DFT results

When Bi2 Ca1 [Cmcm] is calculated with r2SCAN+rVV10, the field gradient Vzz (Ca) is 0.39 ×10²¹ V/m², the field gradient's asymmetry (Ca) is 0.27, the quadrupole coupling size (Ca) is 0.384 MHz and the highest NQR line (Ca) is 0.082 MHz.
When In1 Mg2 Pt2 [Immm] is calculated with r2SCAN, the field gradient Vzz (Mg) is -1.09 ×10²¹ V/m², the field gradient's asymmetry (Mg) is 0.40, the quadrupole coupling size (Mg) is 5.26 MHz, the highest NQR line (Mg) is 1.53 MHz, the field gradient Vzz (In) is 29.8 ×10²¹ V/m² and the field gradient's asymmetry (In) is 0.56.
When Ce1 Na1 Te2 [R-3m] is calculated with r2SCAN+rVV10, the field gradient Vzz (Na) is -0.011 ×10²¹ V/m², the field gradient's asymmetry (Na) is 0.02, the quadrupole coupling size (Na) is 0.028 MHz, the highest NQR line (Na) is 0.014 MHz, the field gradient Vzz (Te) is -0.27 ×10²¹ V/m² and the field gradient's asymmetry (Te) is 0.11.
We ran r2SCAN on Ga3 Y2 Zn5 [P-4m2] and found that its field gradient Vzz (Y) is 4.40 ×10²¹ V/m² and its field gradient's asymmetry (Y) is 0.22.
When Cu1 Mg1 O12 P3 Ti1 [R3c] is calculated with r2SCAN, the field gradient Vzz (Cu) is 1.52 ×10²¹ V/m², the field gradient's asymmetry (Cu) is 0.00, the quadrupole coupling size (Cu) is 8.07 MHz, the highest NQR line (Cu) is 4.03 MHz, the field gradient Vzz (Mg) is -1.04 ×10²¹ V/m² and the field gradient's asymmetry (Mg) is 0.00.
We ran r2SCAN on Cu1 Ga1 Ni2 Sc4 [R-3m] and found that its field gradient Vzz (Ni) is -0.16 ×10²¹ V/m², its field gradient's asymmetry (Ni) is 0.00, its quadrupole coupling size (Ni) is 0.633 MHz, its highest NQR line (Ni) is 0.316 MHz, its field gradient Vzz (Cu) is 0.09 ×10²¹ V/m² and its field gradient's asymmetry (Cu) is 0.00.
When Ba2 Ga1 Li1 Se4 [P21/m] is calculated with r2SCAN+rVV10, the field gradient Vzz (Li) is -0.115 ×10²¹ V/m², the field gradient's asymmetry (Li) is 0.07, the quadrupole coupling size (Li) is 0.111 MHz, the highest NQR line (Li) is 0.055 MHz, the field gradient Vzz (Ga) is 1.26 ×10²¹ V/m² and the field gradient's asymmetry (Ga) is 0.59.
We ran r2SCAN on AgC2N5 [P21/c] and found that its field gradient Vzz (Ag) is 13.8 ×10²¹ V/m² and its field gradient's asymmetry (Ag) is 0.96.
We ran r2SCAN on SmNiSi2 [Cmcm] and found that its field gradient Vzz (Ni) is -0.75 ×10²¹ V/m², its field gradient's asymmetry (Ni) is 0.49, its quadrupole coupling size (Ni) is 2.95 MHz and its highest NQR line (Ni) is 1.53 MHz.
When Hf3AlN [Cmcm] is calculated with r2SCAN, the field gradient Vzz (Al) is 2.69 ×10²¹ V/m², the field gradient's asymmetry (Al) is 0.62, the quadrupole coupling size (Al) is 9.53 MHz, the highest NQR line (Al) is 2.69 MHz, the field gradient Vzz (N) is -0.63 ×10²¹ V/m² and the field gradient's asymmetry (N) is 0.54.
We ran r2SCAN+U on F3 Fe1 K2 O4 S1 [Pbcn] and found that its field gradient Vzz (K) is -1.55 ×10²¹ V/m², its field gradient's asymmetry (K) is 0.90, its quadrupole coupling size (K) is 2.27 MHz, its highest NQR line (K) is 1.28 MHz, its field gradient Vzz (Fe) is -5.91 ×10²¹ V/m² and its field gradient's asymmetry (Fe) is 0.74.
We ran r2SCAN on FeIr [Pnma] and found that its field gradient Vzz (Fe) is 1.17 ×10²¹ V/m² and its field gradient's asymmetry (Fe) is 0.63.